When VCoGe (Pnma) is calculated with DFT-r2SCAN, the largest Co–ligand distance in the first coordination shell is 2.898 Å.